| crystal | space group | functional | result |
|---|---|---|---|
| PrIr4B4 | P42/n | r²SCAN | states at the Fermi level per eV per atom of its element (Pr 5d) 0.30; states at the Fermi level per eV per atom of its element (Ir 5d) 0.36; states at the Fermi level per eV per atom of its element (B 2p) 0.096 |
| RhPdZn2 | Fm-3m | r²SCAN | states at the Fermi level per eV per atom of its element (Rh 4d) 0.47; states at the Fermi level per eV per atom of its element (Pd 4d) 0.16; states at the Fermi level per eV per atom of its element (Zn 3d) 0.009 |
| La4Cd3In | R-3m | r²SCAN | states at the Fermi level per eV per atom of its element (La 5d) 1.18; states at the Fermi level per eV per atom of its element (La 4f) 0.14; states at the Fermi level per eV per atom of its element (Cd 4d) 0.012; states at the Fermi level per eV per atom of its element (In 5s) 0.041; states at the Fermi level per eV per atom of its element (In 5p) 0.78 |
| AgMnSe2 | P-3m1 | r²SCAN | states at the Fermi level per eV per atom of its element (Ag 4d) 0.11; states at the Fermi level per eV per atom of its element (Mn 3d) 0.26; states at the Fermi level per eV per atom of its element (Se 4p) 0.46 |
| Pd6ZnSb | P4/mmm | r²SCAN | states at the Fermi level per eV per atom of its element (Pd 4d) 0.74; states at the Fermi level per eV per atom of its element (Zn 3d) 0.010; states at the Fermi level per eV per atom of its element (Sb 5s) 0.068; states at the Fermi level per eV per atom of its element (Sb 5p) 0.30 |
| TiVFeRu | P4mm | r²SCAN | states at the Fermi level per eV per atom of its element (Ti 3d) 0.54; states at the Fermi level per eV per atom of its element (V 3d) 1.02; states at the Fermi level per eV per atom of its element (Fe 3d) 0.52; states at the Fermi level per eV per atom of its element (Ru 4d) 0.27 |
| CuAu6In | Amm2 | r²SCAN | states at the Fermi level per eV per atom of its element (Cu 3d) 0.098; states at the Fermi level per eV per atom of its element (Au 5d) 0.089; states at the Fermi level per eV per atom of its element (In 5s) 0.12; states at the Fermi level per eV per atom of its element (In 5p) 0.43 |
| Mg3RhPd2 | P4/mmm | r²SCAN | states at the Fermi level per eV per atom of its element (Rh 4d) 0.28; states at the Fermi level per eV per atom of its element (Pd 4d) 0.13 |
| Pd3CuAl4 | R3 | r²SCAN | states at the Fermi level per eV per atom of its element (Pd 4d) 0.12; states at the Fermi level per eV per atom of its element (Cu 3d) 0.070; states at the Fermi level per eV per atom of its element (Al 3p) 0.20 |
| CoCuSb2 | P-3m1 | r²SCAN | states at the Fermi level per eV per atom of its element (Co 3d) 1.16; states at the Fermi level per eV per atom of its element (Cu 3d) 0.21; states at the Fermi level per eV per atom of its element (Sb 5s) 0.079; states at the Fermi level per eV per atom of its element (Sb 5p) 0.45 |
| Sr2CaYS4 | P2/m | r²SCAN | states at the Fermi level per eV per atom of its element (Sr 4d) 0.31; states at the Fermi level per eV per atom of its element (Ca 3d) 0.20; states at the Fermi level per eV per atom of its element (Y 4d) 0.79; states at the Fermi level per eV per atom of its element (S 3p) 0.032 |
| Ca5Pd6Sn | Immm | r²SCAN | states at the Fermi level per eV per atom of its element (Ca 3d) 0.27; states at the Fermi level per eV per atom of its element (Pd 4d) 0.15; states at the Fermi level per eV per atom of its element (Sn 5s) 0.13; states at the Fermi level per eV per atom of its element (Sn 5p) 0.57 |